First-principles data

Task: estimate the PBEsol result for Ru4PdSi5 in P4/mmm.
Answer: lowest zone-center optical phonon frequency (negative if imaginary) 58.04 cm⁻¹

Task: estimate the PBEsol result for orthorhombic Rb$_{2}$Li$_{2}$CaZnSe$_{4}$ in C222, no. 21.
Answer: lowest zone-center optical phonon frequency (negative if imaginary) 44.73 cm⁻¹, average electronic part of the relative permittivity 4.536 and directionally averaged long-wavelength refractive index 2.130

Task: estimate the SevenNet-0 (machine-learned potential) result for rhombohedral Co$_{2}$TiCu$_{2}$ in R$\bar{3}$m, no. 166.
Answer: lowest zone-center optical phonon frequency (negative if imaginary) 53.69 cm⁻¹

Task: estimate the PBEsol result for orthorhombic In$_{3}$Ga$_{2}$P$_{4}$As in Imm2, no. 44 ((001) in-plane biaxial strain of -1%).
Answer: lowest zone-center optical phonon frequency (negative if imaginary) 48.01 cm⁻¹

Q: What does PET-OMAD-S (machine-learned potential) give for trigonal TiTa$_{2}$CN$_{2}$ in P$\bar{3}$m1, no. 164?
A: The lowest zone-center optical phonon frequency (negative if imaginary) is 104.0 cm⁻¹.

Task: estimate the PET-OMat-S (machine-learned potential) result for tetragonal Ru$_{2}$AgCu$_{5}$ in P4/mmm, no. 123.
Answer: lowest zone-center optical phonon frequency (negative if imaginary) -58.17 cm⁻¹

Task: estimate the PBEsol result for AgAlTe2 in Pmn21 (+1.6% biaxial strain in the (100) plane).
Answer: lowest zone-center optical phonon frequency (negative if imaginary) 24.42 cm⁻¹

Task: estimate the LDA result for orthorhombic Pb$_{3}$S$_{2}$Se in Immm, no. 71.
Answer: lowest zone-center optical phonon frequency (negative if imaginary) 23.71 cm⁻¹

Task: estimate the PBEsol result for trigonal Sr$_{3}$TiAl$_{2}$O$_{9}$ in P$\bar{3}$m1, no. 164 ((0001) in-plane biaxial strain of -0.5%).
Answer: lowest zone-center optical phonon frequency (negative if imaginary) 126.1 cm⁻¹

Task: estimate the PBEsol result for AlSb in P63/mmc (-2% biaxial strain in the (0001) plane).
Answer: lowest zone-center optical phonon frequency (negative if imaginary) 94.71 cm⁻¹

Q: What does r2SCAN give for Sc2S in P4/nmm?
A: The lowest zone-center optical phonon frequency (negative if imaginary) is 115.8 cm⁻¹.

Task: estimate the r2SCAN result for triclinic CsYIn$_{2}$I$_{4}$Br$_{2}$ in P1, no. 1 (uniaxially strained by +2% along [001]).
Answer: lowest zone-center optical phonon frequency (negative if imaginary) 24.76 cm⁻¹ and directionally averaged long-wavelength refractive index 1.962